Simulation summary

Within DFT-r2SCAN, calcium cobalt oxide (CaCo₂O₄) (space group Fd3̄m, #227) is found to have a unit-cell volume of 596.4 Å³ and a number of atoms in the cell of 56.
Ga8SbAs7 (space group F-43m) was studied in DFT-HSE06, where its unit cell volume equals 1515 Å³, its number of formula units Z equals 4 and its volume per atom equals 23.67 Å³.
Within DFT-PBEsol, rutile-type ruthenium oxide is found to have a conventional cell volume of 61.72 Å³ and a number of atoms in the cell of 6.
Within DFT-r2SCAN, scandium zinc oxide (Sc₂ZnO₄) (space group R3m, #160) is found to have a cell volume (hexagonal axes, Z = 3) of 256.6 Å³ and a volume per atom of 12.22 Å³.
Within PET-OMAD-S+D3(BJ) (machine-learned potential), magnesium zinc vanadium oxide (Mg₂ZnV₂O₈) (space group C2/m, #12) is found to have a cell volume V (Z = 2) of 278.9 Å³.
zirconium tantalum selenide (Zr₃TaSe₈) (space group R3̄m, #166) was studied in r²SCAN+rVV10, where its unit cell volume (hexagonal axes, 36 atoms) equals 906.3 Å³ and its volume per atom equals 25.18 Å³.
Sc6CoSb2 (space group P-62m) was studied in r²SCAN+rVV10, where its conventional cell volume equals 195.3 Å³, its number of atoms in the cell equals 9 and its volume per atom equals 21.70 Å³.
Sc6As2SeS3 (space group C2) was studied in PET-OMAD-S (machine-learned potential), where its unit-cell volume equals 442.1 Å³ and its number of formula units Z equals 2.
copper manganese fluoride (CuMnF₄) (space group Pc, #7) was studied in r²SCAN+U, where its cell volume V (12 atoms) equals 146.3 Å³.
silver oxide (Ag₃O) (space group P3̄1m, #162) was studied in r²SCAN-L, where its cell volume V (8 atoms) equals 124.5 Å³ and its volume per atom equals 15.56 Å³.
Within DFT-r2SCAN, NiAs-type SnCu is found to have a unit-cell volume (Z = 2) of 74.40 Å³ and a volume per atom of 18.60 Å³.
Within r²SCAN+rVV10, rubidium bismuth hydride (Rb₄BiH) (space group Cmcm, #63) is found to have a cell volume V of 945.1 Å³, a number of formula units Z of 4 and a volume per atom of 39.38 Å³.
indium oxide (In₆O) (space group R3̄m, #166) was studied in DFT-PBEsol, where its unit-cell volume (hexagonal axes, Z = 6) equals 1278 Å³.
AcGaGe (space group I41md) was studied in DFT-PBEsol, where its unit-cell volume equals 297.1 Å³ and its number of atoms in the cell equals 12.
zincblende mercuric selenide (space group F4̄3m, #216) was studied in DFT-PBEsol, where its volume of the unit cell (8 atoms) equals 232.1 Å³ and its volume per atom equals 29.02 Å³.
Within DFT-r2SCAN, intermetallic V₂Mo₃ (space group R3̄m, #166) is found to have a unit-cell volume (hexagonal axes) of 219.0 Å³ and a number of formula units Z of 3.
Within r²SCAN+rVV10, thallium chromium tin telluride (Tl₃CrSn₂Te₆) (space group C2/m, #12) is found to have a volume of the unit cell of 743.8 Å³ and a number of formula units Z of 2.
Within DFT-r2SCAN, NbMoGe₂Si₂ (space group F222, #22) is found to have a volume of the conventional unit cell (Z = 4) of 358.2 Å³.
ordered Sc₀.₅Al₀.₅N (space group P4̄m2, #115) was studied in DFT-PBEsol, where its conventional cell volume (4 atoms) equals 49.22 Å³.
intermetallic CaMg₂Pt (space group Cmcm, #63) was studied in DFT-r2SCAN, where its cell volume V (16 atoms) equals 362.5 Å³.
WC-type hafnium monosulfide was studied in PET-OMAD-S (machine-learned potential), where its unit cell volume equals 33.29 Å³, its number of atoms in the cell equals 2 and its volume per atom equals 16.64 Å³.
SrPbZrTiO6 (space group I-4) was studied in MACE-MPA-0 (machine-learned potential), where its conventional cell volume (20 atoms) equals 269.0 Å³ and its volume per atom equals 13.45 Å³.
2H-CuGaO2 (space group P63/mmc) was studied in r²SCAN+U, where its unit cell volume (Z = 2) equals 87.36 Å³ and its volume per atom equals 10.92 Å³.
Within DFT-r2SCAN, GaAlAs2 (space group P21/m) is found to have a conventional cell volume of 186.9 Å³ and a number of atoms in the cell of 8.
strontium bismuth chloride (Sr₂BiCl) (space group R3̄m, #166) was studied in r²SCAN+rVV10, where its unit cell volume (hexagonal axes, Z = 3) equals 415.3 Å³.
Within DFT-PBEsol, Ta₄Nb₄SiCN₄ (space group C222, #21) is found to have a volume of the unit cell of 357.8 Å³ and a number of atoms in the cell of 28.
Within r²SCAN+D3(BJ), BiP₃S₂Te₄ (space group R3m, #160) is found to have a unit cell volume (hexagonal axes) of 742.4 Å³, a number of formula units Z of 3 and a volume per atom of 24.75 Å³.
NiIrSbO₆ (space group P4₂nm, #102) was studied in r²SCAN+U, where its unit cell volume (Z = 2) equals 195.3 Å³ and its volume per atom equals 10.85 Å³.
ScAl₅As₅Se (space group P1, #1) was studied in DFT-r2SCAN, where its unit cell volume equals 226.2 Å³, its number of formula units Z equals 1 and its volume per atom equals 18.85 Å³.
Ga2SbP (space group I-42d) was studied in DFT-r2SCAN, where its volume of the unit cell equals 386.1 Å³ and its number of formula units Z equals 4.
Within r²SCAN+rVV10, cesium sodium copper chloride (CsNa₂CuCl₄) (space group Cmcm, #63) is found to have a cell volume (32 atoms) of 796.2 Å³.
barium vanadium oxide (Ba₅V₄O₁₅) (space group P3̄m1, #164) was studied in PET-MAD-S 1.6+D3(BJ) (machine-learned potential), where its unit cell volume (24 atoms) equals 311.0 Å³ and its volume per atom equals 12.96 Å³.